Computed values

Compound, Case, Theory, Conduction band minimum below the vacuum level [eV]
Cu2CrS4, "V_Cr⁰ defect in a sheet, supercell of 28 atoms", DFT (PBEsol), 5.47